Computed values

With HSE, we obtain for tetragonal CuGaBr4 (I-4, no. 82) a calculated smallest valence-to-conduction band gap at the same k-point of 3.504 eV, a polycrystalline shear modulus in the Voigt-Reuss-Hill approximation of 4.97 GPa, a Hill Young's modulus EH of 11.20 GPa, a C11 of 10.90 GPa, a C12 of 0.65 GPa and a C13 of 3.30 GPa.